Task: estimate the r2SCAN meta-GGA result for tetragonal V2ZnGa in P4/mmm.
Answer: energy above hull 0.0 meV/atom, cohesive energy 3.69 eV/atom, states at Fermi level 0.33 per eV per atom, unenhanced Sommerfeld coefficient 3.16 mJ/(mol K²) and density 7.01 g/cm³

Task: estimate the r2SCAN meta-GGA result for Sr2PdAuAl4 in Amm2.
Answer: energy above hull 8 meV/atom, cohesive energy 3.81 eV/atom, states at Fermi level 0.42 per eV per atom, unenhanced Sommerfeld coefficient 7.92 mJ/(mol K²), density 5.34 g/cm³ and formation energy with spin-orbit coupling -0.633 eV/atom

Task: estimate the r2SCAN meta-GGA result for tetragonal CuAu2Zn in I4/mmm.
Answer: energy above hull 0.0 meV/atom, cohesive energy 3.21 eV/atom, states at Fermi level 0.26 per eV per atom, unenhanced Sommerfeld coefficient 2.48 mJ/(mol K²), density 14.46 g/cm³ and formation energy with spin-orbit coupling -0.160 eV/atom

Task: estimate the r2SCAN meta-GGA result for monoclinic Sr2AgGe in P21/m.
Answer: energy above hull 56 meV/atom, cohesive energy 3.06 eV/atom, states at Fermi level 0.62 per eV per atom, unenhanced Sommerfeld coefficient 5.84 mJ/(mol K²) and density 4.85 g/cm³

Task: estimate the r2SCAN meta-GGA result for tetragonal Mg3AgAu2 in P4/mmm.
Answer: energy above hull 11 meV/atom, cohesive energy 2.96 eV/atom, states at Fermi level 0.28 per eV per atom, unenhanced Sommerfeld coefficient 3.90 mJ/(mol K²), density 9.01 g/cm³ and formation energy with spin-orbit coupling -0.488 eV/atom

Q: What does r2SCAN meta-GGA give for Ca2Pt4Ge3Sb in P-4m2?
A: The energy above hull is 60 meV/atom, the cohesive energy is 4.90 eV/atom, the states at Fermi level is 0.39 per eV per atom, the unenhanced Sommerfeld coefficient is 9.2 mJ/(mol K²), the density is 10.08 g/cm³ and the formation energy with spin-orbit coupling is -0.770 eV/atom.

Q: What does r2SCAN meta-GGA give for tetragonal Mg5Pt4Ge in P4/mmm?
A: The energy above hull is 77 meV/atom, the cohesive energy is 4.23 eV/atom, the states at Fermi level is 0.30 per eV per atom, the unenhanced Sommerfeld coefficient is 7.1 mJ/(mol K²), the density is 10.09 g/cm³ and the formation energy with spin-orbit coupling is -0.684 eV/atom.

Task: estimate the r2SCAN meta-GGA result for monoclinic GdCrOSe2 in C2/m.
Answer: energy above hull 9 meV/atom, cohesive energy 5.16 eV/atom, states at Fermi level 0.05 per eV per atom, unenhanced Sommerfeld coefficient 0.60 mJ/(mol K²) and density 7.11 g/cm³

Task: estimate the r2SCAN meta-GGA result for NdMn6Ge6 in P6/mmm.
Answer: energy above hull 90 meV/atom, states at Fermi level 0.35 per eV per atom, unenhanced Sommerfeld coefficient 10.7 mJ/(mol K²), density 7.78 g/cm³ and net moment without 4f moments 0.00 μB per formula unit

Task: estimate the r2SCAN meta-GGA result for monoclinic La8CoPdPt2 in P2/m.
Answer: energy above hull 102 meV/atom, cohesive energy 4.83 eV/atom, states at Fermi level 0.72 per eV per atom, unenhanced Sommerfeld coefficient 20.4 mJ/(mol K²), density 7.17 g/cm³ and formation energy with spin-orbit coupling -0.519 eV/atom

Task: estimate the r2SCAN meta-GGA result for tetragonal FeRh3 in I4/mmm.
Answer: energy above hull 23 meV/atom, states at Fermi level 0.85 per eV per atom, unenhanced Sommerfeld coefficient 8.00 mJ/(mol K²) and density 11.21 g/cm³

Q: What does r2SCAN meta-GGA give for tetragonal Rh4Pd5Ge4 in I4/m?
A: The energy above hull is 66 meV/atom, the cohesive energy is 4.86 eV/atom, the states at Fermi level is 0.59 per eV per atom, the unenhanced Sommerfeld coefficient is 18.1 mJ/(mol K²) and the density is 10.75 g/cm³.